crystal	symmetry	method	result
orthorhombic SnCoZnO4	Imma, no. 74	r2SCAN+U	sizes of spin moments (with spin-orbit coupling, Co) 2.60 μB
trigonal SnPuAgCl6	P-31c, no. 163	r2SCAN+U	sizes of spin moments (with spin-orbit coupling, Pu) 4.56 μB; net spin moment (with spin-orbit coupling) 4.85 μB per formula unit
Tl2HgNpBr8	P2/m	r2SCAN+rVV10	sizes of spin moments (with spin-orbit coupling, Np) 2.83 μB; net spin moment (with spin-orbit coupling) 2.88 μB per formula unit
K2CeHfS4	P2/m	r2SCAN+rVV10	sizes of spin moments (with spin-orbit coupling, Ce) 0.98 μB
EuHfAs2	R-3m	r2SCAN	sizes of spin moments (with spin-orbit coupling, Eu) 6.65 μB
PbCeCuSe4	P21/m	r2SCAN	sizes of spin moments (with spin-orbit coupling, Ce) 0.53 μB
monoclinic Ir4Co2Fe3	C2/m, no. 12	r2SCAN	sizes of spin moments (with spin-orbit coupling, Co) 1.87 μB
monoclinic AuPd4Cr	C2/m, no. 12	r2SCAN	sizes of spin moments (with spin-orbit coupling, Cr) 3.43 μB
monoclinic WCs2Cl2F4	C2/m, no. 12	r2SCAN+U+rVV10	sizes of spin moments (with spin-orbit coupling, W) 0.87 μB
cubic Laves phase Rh2Yb	-	r2SCAN	sizes of spin moments (with spin-orbit coupling, Yb) 0.35 μB
monoclinic UPa2Rb3Se6	C2/m, no. 12	r2SCAN+rVV10	sizes of spin moments (with spin-orbit coupling, Pa) 1.15 μB; net spin moment (with spin-orbit coupling) 3.51 μB per formula unit
trigonal PuCaNaF6	P3, no. 143	r2SCAN+U	sizes of spin moments (with spin-orbit coupling, Pu) 4.30 μB
monoclinic YGdC2I2	Cm, no. 8	r2SCAN+rVV10	sizes of spin moments (with spin-orbit coupling, Gd) 6.90 μB
rhombohedral Cm2TeI2	R-3m, no. 166	r2SCAN+rVV10	sizes of spin moments (with spin-orbit coupling, Cm) 6.70 μB
rhombohedral IrNi2Ba	R3m, no. 160	r2SCAN	sizes of spin moments (with spin-orbit coupling, Ni) 0.33 μB; sizes of spin moments (with spin-orbit coupling, Ir) 0.29 μB; net spin moment (with spin-orbit coupling) 0.84 μB per formula unit
rhombohedral PdMnTi2Sb2	R3m, no. 160	r2SCAN	sizes of spin moments (with spin-orbit coupling, Mn) 2.56 μB
monoclinic Pt2PdCo2	C2/m, no. 12	r2SCAN	sizes of spin moments (with spin-orbit coupling, Co) 2.21 μB; sizes of spin moments (with spin-orbit coupling, Pd) 0.27 μB; sizes of spin moments (with spin-orbit coupling, Pt) 0.39 μB; net spin moment (with spin-orbit coupling) 5.20 μB per formula unit
cubic RhTl2Br6	Fm-3m, no. 225	r2SCAN+rVV10	sizes of spin moments (with spin-orbit coupling, Rh) 0.38 μB; net spin moment (with spin-orbit coupling) 0.85 μB per formula unit
monoclinic Ru2TlO8	C2/m, no. 12	r2SCAN	sizes of spin moments (with spin-orbit coupling, Ru) 0.20 μB; net spin moment (with spin-orbit coupling) 0.99 μB per formula unit
triclinic Na4PuO4(OH)3·2H2O	P-1, no. 2	r2SCAN+U	sizes of spin moments (with spin-orbit coupling, Pu) 0.93 μB; net spin moment (with spin-orbit coupling) 0.94 μB per formula unit
trigonal PuNiCeO6	P-31c, no. 163	r2SCAN+U	sizes of spin moments (with spin-orbit coupling, Ni) 1.65 μB; sizes of spin moments (with spin-orbit coupling, Pu) 1.81 μB; net spin moment (with spin-orbit coupling) 3.78 μB per formula unit
monoclinic NpTl2Li2Te4	C2/m, no. 12	r2SCAN+rVV10	sizes of spin moments (with spin-orbit coupling, Np) 3.15 μB
monoclinic BiSnTi4	C2/m, no. 12	r2SCAN	sizes of spin moments (with spin-orbit coupling, Ti) 0.29 μB; net spin moment (with spin-orbit coupling) 1.35 μB per formula unit
monoclinic PuNpO6Br2	C2/m, no. 12	r2SCAN+U	sizes of spin moments (with spin-orbit coupling, Pu) 1.46 μB; net spin moment (with spin-orbit coupling) 0.08 μB per formula unit